Within r2SCAN, a random substitutional alloy of Cu$_{2}$Hg$_{0.5}$Fe$_{0.5}$SiS$_{4}$ (space group Pmn2$_{1}$, No. 31) is found to have a ΔH$_{f}$ of -0.5 eV per atom.